Computed values

| Crystal | Symmetry | Functional | Vacuum work function [eV] |
|---|---|---|---|
| (221)-oriented PbSn$_2$Tb surface | P4/mmm, tetragonal | r2SCAN+rVV10 | 3.86 |